First-principles data

Li2PdTl [No. 139]
functional: r2SCAN
unit cell volume (8 atoms): 130.0 Å³

Rb2MoO4 (rubidium molybdate) [No. 227]
functional: PBEsol
unit-cell volume: 1081 Å³
number of formula units Z: 8
volume per atom: 19.31 Å³

CsF6KNaSc [No. 47]
functional: PBE
unit cell volume: 172.5 Å³
number of formula units Z: 1

GaInO6Sc2 [No. 146]
functional: PBEsol
unit cell volume (hexagonal axes): 342.9 Å³
number of formula units Z: 3
volume per atom: 11.43 Å³

Ni2Te [No. 12]
functional: r2SCAN
conventional cell volume: 424.1 Å³
number of atoms in the cell: 24

GeMnNb [No. 189]
functional: r2SCAN
volume of the unit cell (9 atoms): 138.5 Å³

Mg3N6TiZr2 [No. 12]
functional: PBEsol
volume of the unit cell (24 atoms): 259.0 Å³

CaBeSbH [P3m1]
functional: r2SCAN
volume of the unit cell (Z = 1): 69.67 Å³